Calculated properties

DFT-PBEsol gives YScAs2 (R-3m) a N(E) within ~0.2 eV of EF of 0.136 states/eV per atom, a polycrystalline shear modulus in the Voigt-Reuss-Hill approximation of 55.57 GPa, a Hill Young's modulus EH of 137.6 GPa, an elastic stiffness c11 of 157.8 GPa, an elastic stiffness c12 of 44.71 GPa and an elastic stiffness c13 of 60.65 GPa.
DFT (r2SCAN) predicts that the (10-10) surface of Mg2Ni3As (P63/mmc) (4.3 Å film) has a N(E) within ~0.2 eV of EF of 0.753 states/eV per atom.
DFT-PBEsol gives MgIrAgAl (F-43m) (on the lattice of MgIrRhAl) a N(E) within ~0.2 eV of EF of 0.322 states/eV per atom, an average electron speed at the Fermi level of 8.972 10⁵ m/s, a Drude plasma energy ħω_p averaged over directions of 7.416 eV and a direction-averaged ρλ of 8.982 10⁻¹⁶ Ω m².
DFT-PBEsol gives Au₃AgIn₃Sb₂ (I-4m2) (-3% biaxial strain in the (110) plane, other dimensions held) a N(E) within ~0.2 eV of EF of 0.264 states/eV per atom, a strain energy Es of 24.54 meV per atom and a mean in-plane stress (negative in compression) of -6.068 GPa.
PBEsol+SOC gives RuPdZn₂ (Fm-3m) a N(E) within ~0.2 eV of EF of 0.745 states/eV per atom and an average electron speed at the Fermi level of 4.253 10⁵ m/s.
DFT-PBEsol predicts that Ta2Mo3 (R-3m) has a N(E) within ~0.2 eV of EF of 0.484 states/eV per atom, a polycrystalline shear modulus in the Voigt-Reuss-Hill approximation of 107.2 GPa, a Hill Young's modulus EH of 281.8 GPa, an elastic stiffness c11 of 394.7 GPa, an elastic stiffness c12 of 176.7 GPa and an elastic stiffness c13 of 196.9 GPa.
DFT (r2SCAN) gives Ta₇Ni (Im-3m) a N(E) within ~0.2 eV of EF of 1.030 states/eV per atom, a polycrystalline shear modulus in the Voigt-Reuss-Hill approximation of 51.56 GPa, a Hill Young's modulus EH of 142.6 GPa, an elastic stiffness c11 of 279.4 GPa, an elastic stiffness c12 of 165.0 GPa and an elastic stiffness c44 of 48.11 GPa.
MS-B86bl gives CuIrNiAl (Pmmm) a N(E) within ~0.2 eV of EF of 0.430 states/eV per atom and an average electron speed at the Fermi level of 3.910 10⁵ m/s.